monoclinic Fr2PI3Br2 (Cm)
functional: PBEsol
volume of the unit cell (16 atoms): 706.8 Å³

hexagonal InGaTe2 (P-6m2)
functional: PBEsol+D3
volume of the unit cell: 256.2 Å³
number of atoms in the cell: 8

tetragonal Cd3PbS2Se2 (I4/mmm)
functional: PBEsol
cell volume (Z = 2): 360.4 Å³
volume per atom: 22.53 Å³

Zr2PdZn16 (R3m)
functional: r2SCAN
cell volume (hexagonal axes, Z = 3): 837.3 Å³
volume per atom: 14.69 Å³

Ca2Mg3Pd2 (C2/m)
functional: r2SCAN
conventional cell volume (14 atoms): 319.2 Å³

Rh3NiGa2 (P-3m1)
functional: r2SCAN
unit cell volume (6 atoms): 79.07 Å³
volume per atom: 13.18 Å³

tetragonal Zn4SeTe3 (P4/mmm)
functional: HSE06
unit cell volume: 180.8 Å³
number of formula units Z: 1

orthorhombic CdMnTe2 (Pmmm)
functional: PBEsol
unit-cell volume (4 atoms): 99.74 Å³
volume per atom: 24.94 Å³

monoclinic Ca2Os2Ge2C (C2/m)
functional: HSE06
unit cell volume (Z = 2): 253.4 Å³

Pb2SeTe (R-3m)
functional: GFN1-xTB (tight binding)
cell volume V (hexagonal axes, 12 atoms): 335.2 Å³

orthorhombic Nb4Ag3AuIn4 (Imm2)
functional: HSE06
volume of the conventional unit cell (24 atoms): 451.1 Å³
volume per atom: 18.80 Å³

monoclinic Ta3Si2Ge4 (C2)
functional: PBEsol
unit cell volume (18 atoms): 275.7 Å³
volume per atom: 15.32 Å³

monoclinic Rb4CuAuP2 (C2/m)
functional: r2SCAN+rVV10
volume of the conventional unit cell (16 atoms): 466.1 Å³

monoclinic GaHfN2 (P2/m)
functional: r2SCAN
volume of the unit cell: 121.6 Å³
number of formula units Z: 2

rhombohedral Ag6BiAsO8 (R3)
functional: r2SCAN
volume of the unit cell (hexagonal axes, 48 atoms): 687.8 Å³

hexagonal Cs2Zn3As3 (P-62m)
functional: PBE
unit cell volume (8 atoms): 282.6 Å³

tetragonal BeOsSn (I4mm)
functional: LDA
volume of the conventional unit cell (Z = 2): 83.36 Å³

orthorhombic TiW6 (Fmmm)
functional: PET-OMAD-S (machine-learned potential)
unit cell volume: 439.5 Å³
number of formula units Z: 4
volume per atom: 15.70 Å³

SnPb6Si (P3m1)
functional: PBEsol
unit cell volume: 298.6 Å³
number of formula units Z: 1

orthorhombic Y2PtSe5 (Pbam)
functional: r2SCAN+rVV10
unit-cell volume (16 atoms): 353.9 Å³
volume per atom: 22.12 Å³

tetragonal Cu2CrS4 (P-42m)
functional: rVV10
unit cell volume (7 atoms): 143.3 Å³

Y2AsSb (R-3m)
functional: GAM
conventional cell volume (hexagonal axes): 331.8 Å³
number of atoms in the cell: 12

tetragonal Ti3AuRh2 (P4/mmm)
functional: HISS
remark: doubtful
unit cell volume: 93.75 Å³
number of atoms in the cell: 6

tetragonal In2PBi (I-42d)
functional: HISS
remark: doubtful: the k-mesh, or the interpolation on it, may be too coarse
unit cell volume (16 atoms): 487.3 Å³

NiRuTeO6 (P-31c)
functional: r2SCAN+U
unit-cell volume (Z = 2): 198.2 Å³
volume per atom: 11.01 Å³

tetragonal Pb2SnSTe2 (I4/mmm)
functional: HSE06
unit cell volume: 378.5 Å³
number of atoms in the cell: 12

Sc4InBiN2 (Amm2)
functional: r2SCAN
unit-cell volume (16 atoms): 279.0 Å³
volume per atom: 17.44 Å³

trigonal Al4Te2SeS (P3m1)
functional: PBE+D3(BJ)
unit cell volume: 212.2 Å³
number of formula units Z: 1
volume per atom: 26.52 Å³

RbYPuBr6 (P-31c)
functional: r2SCAN+U
cell volume (Z = 2): 729.5 Å³

BaCoCu2 (R-3m)
functional: r2SCAN+rVV10
conventional cell volume (hexagonal axes): 256.3 Å³
number of formula units Z: 3
volume per atom: 21.35 Å³

monoclinic CuTi2MoO6 (P21/c)
functional: r2SCAN+U
cell volume V: 905.6 Å³
number of formula units Z: 8
volume per atom: 11.32 Å³

monoclinic TaV2Al3Si3 (C2)
functional: PBE
cell volume V (18 atoms): 261.4 Å³